According to r²SCAN+rVV10, AlN(10-10) covered by rhombohedral Al2O3(01-12) has a work of separation W_sep of 1.60 J/m², a closest atomic contact across the interface of 1.85 Å and an interface dipole potential step ΔV of -0.115 eV.
According to HSE06 with spin–orbit coupling, conduction electrons in TaSb2 (space group C2/m, monoclinic) has a 300 K Seebeck coefficient when doped to 1e+18 carriers per cubic centimeter of -16 uV/K, a 300 K Seebeck coefficient when doped to 1e+19 carriers per cubic centimeter of -17 uV/K, a 300 K Seebeck coefficient when doped to 1e+20 carriers per cubic centimeter of -30 uV/K and a 300 K Seebeck coefficient when doped to 1e+21 carriers per cubic centimeter of -25 uV/K.